{"formula": "TiSnSe", "sg": "P4/nmm", "xc": "r2SCAN", "DOS spin polarization at E_F [%]": 35}
{"formula": "Sc3Zn8Al", "sg": "R3m", "xc": "r2SCAN", "DOS spin polarization at E_F [%]": 22}